Computed values

Task: estimate the SevenNet-l3i5 (machine-learned potential) result for Mn4FeNiB4 (C2/m).
Answer: volume of the unit cell (Z = 2) 179.6 Å³

Q: What does hybrid DFT (HSE06) give for hexagonal RbCdCl3 (P6_3/mmc)?
A: The volume of the unit cell is 302.3 Å³ and the number of atoms in the cell is 10.

Q: What does PET-OMAD-S (machine-learned potential) give for zabuyelite (Li2CO3) (C2/c)?
A: The volume of the unit cell is 233.5 Å³ and the number of formula units Z is 4.

Task: estimate the WC result for WMoN2 (P-3m1).
Answer: volume of the unit cell 39.85 Å³, number of formula units Z 1 and volume per atom 9.962 Å³

Q: What does MACE-MPA-0 (machine-learned potential) give for triclinic ZnCdGe2As4 (P1)?
A: The volume of the unit cell (24 atoms) is 597.8 Å³.

Task: estimate the WC result for rhombohedral CuZrN2 (R-3m) (remark: doubtful).
Answer: volume of the unit cell (hexagonal axes, Z = 3) 130.0 Å³

Q: What does r²SCAN+D3(BJ) give for monoclinic BiSbSeTe2 (P2/m)?
A: The volume of the unit cell (10 atoms) is 319.5 Å³ and the volume per atom is 31.95 Å³.

Q: What does DFT (r2SCAN) give for SrAcVTcO6 (C2/m)?
A: The volume of the unit cell (Z = 4) is 498.4 Å³.

Task: estimate the r²SCAN+rVV10 result for orthorhombic Lu2Te3 (Fddd).
Answer: volume of the unit cell (80 atoms) 2601 Å³ and volume per atom 32.51 Å³

Q: What does DFT (r2SCAN) give for AgZn2InSe4 (I-42m)?
A: The volume of the unit cell is 404.0 Å³ and the number of formula units Z is 2.

Task: estimate the CHGNet 0.3.0 (machine-learned potential) result for orthorhombic MgSeO4 (Cmcm).
Answer: volume of the unit cell (Z = 4) 306.0 Å³ and volume per atom 12.75 Å³

Q: What does DFT (LDA) give for fcc Ca?
A: The volume of the unit cell is 152.9 Å³ and the number of atoms in the cell is 4.

Task: estimate the DFT-PBEsol result for rhombohedral Mn2FePd3Ni3 (R32) (remark: not the ground state).
Answer: volume of the unit cell (hexagonal axes, 27 atoms) 341.6 Å³

Task: estimate the PBE+D4 result for zinc-blende MgTe.
Answer: volume of the unit cell (8 atoms) 271.2 Å³ and volume per atom 33.90 Å³

Task: estimate the PET-MAD-S 1.6 (machine-learned potential) result for hexagonal ZrAgZn (P-62m).
Answer: volume of the unit cell (9 atoms) 164.0 Å³ and volume per atom 18.23 Å³

Task: estimate the DFT-PBE result for AgNbSe2 (P63/mmc).
Answer: volume of the unit cell 176.4 Å³ and number of atoms in the cell 8